{"formula": "Rb2Li14Pb3O14", "sg": "Immm", "case": "O vacancy, site 8m at 0.29 0 0.25, in the growth that favours it most", "xc": "r2SCAN with HSE06 band edges", "remark": "further charges may be stable", "formation energy with Fermi level at valence band top (charge +2) [eV]": -1.87, "formation energy with Fermi level at valence band top (charge +1) [eV]": -0.19, "formation energy with Fermi level at valence band top (charge 0) [eV]": 1.67}
{"formula": "ordered Sr0.5Ca0.5F2", "sg": "No. 166", "case": "Ca-on-Sr antisite (CaSr), in the growth environment that most promotes this defect", "xc": "r2SCAN with HSE06 band edges", "formation energy with Fermi level at valence band top (charge 0) [eV]": -0.02}
{"formula": "CdBeS2 (cadmium beryllium sulfide)", "sg": "No. 122", "case": "Be interstitial (Be_i), in the growth environment that most promotes this defect", "xc": "r2SCAN with HSE06 band edges", "remark": "further charges may be stable", "formation energy with Fermi level at valence band top (charge +2) [eV]": -1.30, "formation energy with Fermi level at valence band top (charge +1) [eV]": 1.42, "formation energy with Fermi level at valence band top (charge 0) [eV]": 4.09}
{"formula": "Sr4BiI5 (strontium bismuth iodide)", "sg": "No. 12", "case": "Fe-on-Sr substitution (FeSr), 4i site at (0.5, 0, 0.76), under the growth conditions most favorable for the defect", "xc": "r2SCAN+rVV10 with HSE06 band edges", "formation energy with Fermi level at valence band top (charge 0) [eV]": 2.30, "formation energy with Fermi level at valence band top (charge -1) [eV]": 3.61, "formation energy with Fermi level at valence band top (charge -2) [eV]": 6.03}